First-principles data

Si₃(BO₃)₄ (P-43m) was studied in PBE, where its unit cell volume (Z = 1) equals 354.3 Å³.

Er₂BiS₂ (I4/mmm) was studied in SevenNet-l3i5 (machine-learned potential) (remark: doubtful: it relaxed to a cell whose proportions differ from the given one's by over 8%), where its volume of the conventional unit cell (10 atoms) equals 263.7 Å³ and its volume per atom equals 26.37 Å³.

Within PBEsol, InPb₂NbO₆ (P4/mmm) is found to have a unit cell volume (Z = 1) of 136.7 Å³.

lutetium tantalate (P2/c) was studied in PBE, where its cell volume V (12 atoms) equals 150.9 Å³ and its volume per atom equals 12.58 Å³.

MnCrO₃ (Im-3) was studied in r2SCAN, where its unit cell volume (Z = 8) equals 389.6 Å³.

Within PBE+D3(BJ), Zn₂PI (R3m) is found to have a unit cell volume (hexagonal axes, 12 atoms) of 302.0 Å³.

orthorhombic magnesium germanium nitride (Pna2₁) was studied in PET-OMAD-S (machine-learned potential), where its unit cell volume (16 atoms) equals 188.7 Å³.

Within optPBE-vdW, ordered CsK₀.₅Rb₀.₅Se₃ (Cm) is found to have a cell volume (20 atoms) of 723.4 Å³.

Within SevenNet-0 (machine-learned potential), NbMo (Cmmm) is found to have a unit cell volume (4 atoms) of 68.02 Å³ and a volume per atom of 17.01 Å³.

Sr₃Hg₂P₄ (C2/m) was studied in PET-OMat-S (machine-learned potential), where its unit cell volume (Z = 2) equals 453.4 Å³.

Within PBEsol, Fe₇Pt₈Co (Cmmm) is found to have a volume of the unit cell of 427.1 Å³, a number of formula units Z of 2 and a volume per atom of 13.35 Å³.

Within PET-OMAD-S (machine-learned potential), MoNb₂CN₂ (P3m1) is found to have a volume of the conventional unit cell (6 atoms) of 63.13 Å³.

Within LDA, NaBa2O6I (Fm-3m) is found to have a unit cell volume (Z = 4) of 552.2 Å³.

Co₃Ir₂Si₁₀ (C2/m) was studied in PBEsol, where its cell volume V (Z = 2) equals 406.3 Å³ and its volume per atom equals 13.54 Å³.

Within HSE06, NaMgCdAlTe₄ (I-4) is found to have a volume of the unit cell of 552.0 Å³ and a number of atoms in the cell of 16.

Within PET-MAD-S 1.6+D3(BJ) (machine-learned potential), ordered CaMg₀.₅Cd₀.₅F₄ (Pmm2) is found to have a unit cell volume of 148.0 Å³, a number of atoms in the cell of 12 and a volume per atom of 12.33 Å³.

Within rev-vdW-DF2, WMoS2Te2 (P3m1) is found to have a volume of the unit cell of 128.9 Å³, a number of atoms in the cell of 6 and a volume per atom of 21.48 Å³.

Within PBE, CdZnO₂ (P3m1) is found to have a cell volume V of 58.54 Å³ and a number of formula units Z of 1.

Within r²SCAN+U, Fe₆OF₁₁ (P1) is found to have a unit-cell volume of 216.2 Å³ and a number of atoms in the cell of 18.

K5NaSe3 (P-62m) was studied in revPBE+D3(BJ), where its cell volume V equals 310.9 Å³ and its number of atoms in the cell equals 9.

Pt₅Ni₃ (Cmm2) was studied in MACE-MPA-0 (machine-learned potential), where its volume of the unit cell equals 226.2 Å³, its number of atoms in the cell equals 16 and its volume per atom equals 14.14 Å³.

Within PET-OMat-S (machine-learned potential), Pd₃PtS₈ (C2/m) is found to have a cell volume V (Z = 2) of 432.1 Å³.

Ag₂Sn₃GeTe₆ (C2/m) was studied in PBEsol, where its volume of the unit cell equals 646.5 Å³ and its number of formula units Z equals 2.

Within PBE+D3(BJ), WNbSe4 (P-6m2) is found to have a unit cell volume of 122.5 Å³ and a number of atoms in the cell of 6.